Simulation summary

With PBEsol+DMFT, we obtain for Ta2 Te8 V1 W1 in P3m1 a Sommerfeld coefficient of 37.76 mJ/(mol K²).
With PBEsol+DMFT, we obtain for Au1 Pd3 in I4/mmm a Sommerfeld coefficient of 17.112 mJ/(mol K²).
Calculations on Nb2VRh in Ama2 with PBEsol+DMFT yield a Sommerfeld coefficient of 9.996 mJ/(mol K²).
With PBEsol+DMFT, we obtain for vanadium ditelluride (VTe2) in P-3m1 a Sommerfeld coefficient of 21.330 mJ/(mol K²).
With PBEsol+DMFT, we obtain for In1 Ru3 Y4 in P4/mmm a Sommerfeld coefficient of 11.232 mJ/(mol K²).
Calculations on Ir1 Ni1 in R-3m with PBEsol+DMFT yield a Sommerfeld coefficient of 10.240 mJ/(mol K²).
Calculations on V3Mn4Si in R-3m (-1% uniaxial strain along [1-100]) with PBEsol+DMFT yield a Sommerfeld coefficient of 26.808 mJ/(mol K²).
With PBEsol+DMFT, we obtain for corundum-type titanium(III) oxide (Ti2O3) in R-3c (uniaxially strained by +3% along [1-100], zero transverse strain) a Sommerfeld coefficient of 5.960 mJ/(mol K²).